Calculations on monoclinic Yb-Pt compound YbPt5 (Cm) (+2% biaxial strain in the (001) plane) with SevenNet-l3i5 (machine-learned potential) (remark: doubtful: the cells may differ in a second way, such as a distortion that only some of them made, so their differences needn't come from the stated change) yield an energy relative to the unstrained cell of -13.14 meV/atom and a mean in-plane stress, positive in tension of 0.918 GPa. With r2SCAN, we obtain for monoclinic lanthanum chromium molybdenum oxide (La2CrMoO8) (C2) (+3% uniaxial strain along [001], other dimensions held) (remark: doubtful) an energy relative to the unstrained cell of 7.230 meV/atom and a uniaxial stress, positive in tension of 5.541 GPa.